Computed values

GGA-PBE gives zinc blende AlAs an electron band mass of 0.33 m₀. Experimentally, it has an electron mass of 0.71 m_e (zinc blende, density-of-states).
VASP (PBE, half hole) predicts that Cl–Si(O)(O)–CH2–Si–OH dimers at +0.5% strain has an oxygen 1s binding-energy shift ΔE_B of -0.09 eV and a right-atom Si 2p core level shift of 1.18 eV.
r²SCAN predicts that ReO3-type WO3 (biaxial ε_∥ = +1.5%, (110) plane) (remark: without LO-TO splitting) has a highest-frequency Γ mode without LO–TO splitting of 591 cm-1.
HSE predicts that LiAlSiO4 [I-4] has a theoretical bandgap energy of 7.13 eV.
vdW-DF-C09 predicts that a 2D sheet of BiSbSe3 (parallel bilayer, Se-on-Sb stacking) has a bilayer binding energy of 0.363 J/m².
rVV10 predicts that PdRuGe [F-43m] has a density of states within about 0.2 eV of the Fermi energy of 0.838 states/eV per atom and a mean carrier speed at the Fermi energy of 4.437 10⁵ m/s.
GGA-PBEsol predicts that CdBeSSe [No. 156] has a hole effective mass m_h* harmonically averaged over directions of 0.449 m₀, a G_VRH of 26.76 GPa, a Young's modulus (Voigt–Reuss–Hill average) of 70.67 GPa, a C11 of 93.83 GPa and a C12 of 44.26 GPa.
r²SCAN predicts that MnNi4In [P4/mmm] has an E_f of -0.10 eV atom⁻¹.
GGA-PBEsol gives KLaS2 [No. 166] (P = 3 GPa) a hole effective mass m_h* harmonically averaged over directions of 0.722 m₀.
PBE+U predicts that Ba2FeRuO6 [No. 12] has a density of 6.28 g cm⁻³.
r²SCAN gives NaCdOF [No. 129] a density of 5.57 g cm⁻³, an E_hull (compound itself excluded from the hull) of 39 meV/atom and a cohesive energy E_c of 3.53 eV atom⁻¹.
PBEsol+DMFT at 600 K with U = 8.9 eV and no U on the anions gives perovskite LaNiO3 [No. 167] (u: 8.9, double counting: following, kelvin: 600) a magnetic-ion PDOS normalized to the total DOS at the poorer DMFT gap edge (0 when the gap is absent or determined by a wide band) of 0.0 %.
GGA-PBEsol gives Hf3VN4 [No. 123] a minimum optical phonon frequency ω_min at the Γ point (imaginary modes negative) of 94.98 cm-1.
r²SCAN predicts that tetragonal BaO2 [I4/mmm] (+1.2% biaxial strain in the (001) plane) has a minimum optical phonon frequency ω_min at the Γ point (imaginary modes negative) of 149.9 cm-1.
revPBE gives hexagonal close-packed Lu (biaxial ε_∥ = +3%, (0001) plane) a density of states within about 0.2 eV of the Fermi energy of 1.613 states/eV per atom and a mean carrier speed at the Fermi energy of 3.168 10⁵ m/s.
r²SCAN+rVV10 predicts that Cs3BiBr6 [No. 84] has a theoretical bandgap energy of 3.78 eV.
BLYP gives a Mn-for-Mg substitution in Mg2VBr6 [No. 162] (1-in-6 replacement) (remark: doubtful: it includes the strain energy of another functional's geometry) a ΔE_sub of 2.06 eV.
r²SCAN gives Ca2CrRuO6 [P21/c] a site magnetic moment (max.) of 2.17 μB, a volume magnetization μ_0M of 0.00 T and a FM stabilisation energy against the most favourable competing order of -202 meV per magnetic atom.
r²SCAN+D4 predicts that a 2D sheet of CaAsTe3 [No. 148] (3-layer slab) has a cleavage energy of 0.20 J/m².
PET-MAD-S 1.6 (machine-learned potential) predicts that ZnTe [P63mc] has a minimum optical phonon frequency ω_min at the Γ point (imaginary modes negative) of 34.64 cm-1.
strained cells' stresses (r²SCAN) predicts that ZnBe4S5 [No. 82] (temperature: 300, bands: hse06, carriers: holes, doping: 19) has a longitudinal elastic constant c_l (input to AMSET) of 174 GPa.
r²SCAN gives ScHf4N5 [C2/m] a density of 11.95 g cm⁻³, a cohesive energy E_c of 7.32 eV atom⁻¹ and a total DOS at the Fermi energy of 0.27 per eV per atom.
GGA-PBE predicts that K4BaAs2 [P-4m2] has a density of 2.93 g cm⁻³, an E_hull (compound itself excluded from the hull) of 175 meV/atom and a cohesive energy E_c of 1.96 eV atom⁻¹.
optB88-vdW predicts that a sheet of Sb4SeSTe4 [Pm] (1 layer) has a cleavage energy of 0.36 J/m².